DFT results

Q: What does r²SCAN give for AlGeLiO4 (I-4)?
A: The theoretical density is 3.34 g cm⁻³ and the atomization energy per atom is 5.36 eV per atom.

Q: What does r2SCAN+U+rVV10 give for VIBr2 (P-1) (remark: the magnetic order is undecided)?
A: The largest atom-resolved magnetic moment is 1.89 μB, the μ0M is 0.19 T and the magnetic energy difference ΔE = E_other − EFM (lowest-energy other order) is 1 meV per magnetic atom.

Q: What does r²SCAN give for GdIr4U (F-43m)?
A: The theoretical density is 17.97 g cm⁻³, the energy above the convex hull of competing phases is 19 meV atom⁻¹, the atomization energy per atom is 7.06 eV per atom and the total DOS at the Fermi energy is 0.86 per eV per atom.

Task: estimate the r2SCAN+rVV10 result for Br6Cs2S (Fm-3m).
Answer: theoretical density 4.36 g cm⁻³, energy above the convex hull of competing phases -9 meV atom⁻¹ and atomization energy per atom 2.49 eV per atom